DFT results

formula, symmetry, system, functional, "molar heat capacity at constant volume at 298 K (harmonic, r²SCAN) [J/(mol K)]"
PaNbO₅ (protactinium niobium oxide), No. 57, element: O, "r²SCAN, harmonic, at constant volume", 137.2